First-principles data

Crystal	Symmetry	Method	Remark	Energy of mixing from Ga2SbSe and Ga2SbS in the R-3m structure [meV/atom]
Ga6Sb3SeS2	C2/m	DFT (PBEsol)	doubtful: the cell and its end members may not have kept one structure	1.381